{"compound": "In3AsS2", "space_group": "Immm", "method": "MS-PBEl", "cell volume (Z = 2) [Å³]": 274.3}
{"compound": "MnFe15", "space_group": "Pm-3m", "method": "GGA-PBEsol", "conventional cell volume (Z = 1) [Å³]": 172.8, "volume per atom [Å³]": 10.80}